DFT results

When Zr9N8 in I4/mmm is calculated with r²SCAN, the volumetric mass density is 7.13 g/cm3, the cohesive energy E_c is 7.10 eV per atom and the total DOS at the Fermi energy is 0.409 per eV per atom.

When RbCuAu4 in Cmmm is calculated with r²SCAN, the volumetric mass density is 12.39 g/cm3, the signed distance to the hull of all other phases (positive above) is 33 meV per atom, the cohesive energy E_c is 3.23 eV per atom and the total DOS at the Fermi energy is 0.20 per eV per atom.

When Nb8Si in C2/m is calculated with r²SCAN, the volumetric mass density is 8.06 g/cm3, the signed distance to the hull of all other phases (positive above) is 43 meV per atom, the cohesive energy E_c is 6.41 eV per atom and the total DOS at the Fermi energy is 0.98 per eV per atom.

When Zr4Nb4Si8Sb4Se3S in P4mm is calculated with r²SCAN, the volumetric mass density is 6.35 g/cm3, the signed distance to the hull of all other phases (positive above) is 45 meV per atom, the cohesive energy E_c is 5.25 eV per atom and the total DOS at the Fermi energy is 0.24 per eV per atom.

When Mg2Ge3O8 in C2/m is calculated with r²SCAN, the volumetric mass density is 4.87 g/cm3, the signed distance to the hull of all other phases (positive above) is 32 meV per atom and the cohesive energy E_c is 5.07 eV per atom.

We ran r2SCAN+rVV10 on amorphous (SnO2)0.681(SiO2)0.255(Ga2O3)0.064 (remark: a learned potential made the glass) and found that its gravimetric density is 5.299 g/cm3, its tensile modulus is 98.877 GPa, its average cation coordination number is 5.174, its mean bond distance is 1.962 Å and its E_form is -2.009 eV per atom.

When Co73B27 glass (at.%) is calculated with r²SCAN (remark: a learned potential made the glass), the specific mass is 8.17 g/cm3.

When Fe3Pt in Immm is calculated with r²SCAN, the volumetric mass density is 11.7 g/cm3.

We ran r2SCAN+rVV10 on Ti2AlB6 in P6/mmm and found that its volumetric mass density is 4.12 g/cm3, its cohesive energy E_c is 6.45 eV per atom and its total DOS at the Fermi energy is 0.192 per eV per atom.

When CoCu7Ga8Al8 in F-43m is calculated with r²SCAN, the volumetric mass density is 5.70 g/cm3, the signed distance to the hull of all other phases (positive above) is 24 meV per atom, the cohesive energy E_c is 3.65 eV per atom and the total DOS at the Fermi energy is 0.29 per eV per atom.

We ran r²SCAN on Nb8Mn12Be3Zn in P2/m and found that its volumetric mass density is 7.41 g/cm3, its cohesive energy E_c is 4.37 eV per atom and its total DOS at the Fermi energy is 0.767 per eV per atom.

We ran r²SCAN on Ti2Be2C3 in P6_3/mmc and found that its volumetric mass density is 4.00 g/cm3, its signed distance to the hull of all other phases (positive above) is 133 meV per atom, its cohesive energy E_c is 6.23 eV per atom and its total DOS at the Fermi energy is 0.11 per eV per atom.

When LiMgGaAlPbBi in P3m1 is calculated with r²SCAN, the volumetric mass density is 6.14 g/cm3, the cohesive energy E_c is 2.58 eV per atom and the total DOS at the Fermi energy is 0.187 per eV per atom.

We ran r²SCAN on Nb3Si2 in P4/mbm and found that its volumetric mass density is 7.01 g/cm3, its signed distance to the hull of all other phases (positive above) is 16 meV per atom, its cohesive energy E_c is 6.43 eV per atom and its total DOS at the Fermi energy is 0.66 per eV per atom.

We ran r²SCAN on LiFeO2 in C2/m and found that its volumetric mass density is 4.30 g/cm3, its signed distance to the hull of all other phases (positive above) is 79 meV per atom and its cohesive energy E_c is 4.83 eV per atom. Experimentally, LiFeO2 (cubic, Fm-3m) has a density of 4.368 g/cm³ (single crystal).

We ran r²SCAN on KNi4P2 in Cmmm and found that its volumetric mass density is 5.06 g/cm3, its signed distance to the hull of all other phases (positive above) is 96 meV per atom, its cohesive energy E_c is 4.15 eV per atom and its total DOS at the Fermi energy is 0.77 per eV per atom.

We ran r2SCAN+U on CaFe2O3 in Pmmn and found that its volumetric mass density is 4.11 g/cm3 and its signed distance to the hull of all other phases (positive above) is 66 meV per atom.

When BaLaCoTaO6 in Cm is calculated with r2SCAN+U, the volumetric mass density is 7.67 g/cm3.

When CaAuIn2 in Cmcm is calculated with optB86b-vdW, the volumetric mass density is 8.22 g/cm3, the signed distance to the hull of all other phases (positive above) is -17 meV per atom and the total DOS at the Fermi energy is 0.29 per eV per atom.

We ran r²SCAN on Ti2SiN in P6_3/mmc and found that its volumetric mass density is 4.681 g/cm3, its mean nearest-neighbour distance is 2.226 Å, its cell length a is 2.971 Å, its cell length c is 12.79 Å and its Si-site bond length averaged over the 12 nearest neighbours is 2.807 Å.

We ran r²SCAN on ordered Mo0.75W0.25O2 in Pm-3m and found that its volumetric mass density is 8.325 g/cm3, its mean nearest-neighbour distance is 2.131 Å, its cell length a is 4.927 Å, its average nearest-neighbor distance around Mo (CN = 8) is 2.135 Å and its average nearest-neighbor distance around W (CN = 8) is 2.130 Å.

We ran r2SCAN+rVV10 on amorphous (SiO2)0.658(Al2O3)0.215(P2O5)0.128 (remark: a learned potential made the glass) and found that its specific mass is 2.37 g/cm3.

We ran PBEsol on Sr3NbFe2Se9 in P-3m1 and found that its volumetric mass density is 5.572 g/cm3, its mean nearest-neighbour distance is 2.623 Å, its cell length a is 6.940 Å, its cell length c is 8.419 Å and its Se-site bond length averaged over the 2 nearest neighbours is 2.450 Å.

When TaOsAgO6 in P312 is calculated with r²SCAN, the volumetric mass density is 8.398 g/cm3, the mean nearest-neighbour distance is 1.999 Å, the cell length a is 5.228 Å and the cell length c is 4.803 Å.